Task: estimate the r2SCAN result for tetragonal Pt$_{7}$Si$_{2}$Bi in I4/mmm.
Answer: unit cell volume (20 atoms) 327.4 Å³

Task: estimate the r2SCAN result for SnGe2Te6 in C2/c.
Answer: unit cell volume (Z = 4) 1323 Å³

Task: estimate the HSEsol result for Heusler Co$_{2}$MnSi.
Answer: volume of the unit cell (16 atoms) 170.6 Å³ and volume per atom 10.66 Å³

Task: estimate the r2SCAN result for trigonal YAgS$_{2}$ in P3m1.
Answer: cell volume 93.44 Å³ and number of formula units Z 1